Computed values

Crystal, Symmetry, Functional, Result
YZr3Rh4, R-3m, r²SCAN, ΔE_hull 37 meV/atom; cohesive energy 6.20 eV atom⁻¹; DOS(E_F) 0.47 per eV per atom; γ_band 8.96 mJ/(mol K²); crystallographic density D_x 8.52 g cm⁻³
WMnNi14, P4/mmm, r²SCAN, ΔE_hull 41 meV/atom; cohesive energy 4.80 eV atom⁻¹; DOS(E_F) 1.12 per eV per atom; γ_band 42.1 mJ/(mol K²); crystallographic density D_x 10.01 g cm⁻³; formation enthalpy with spin-orbit coupling -0.028 eV atom⁻¹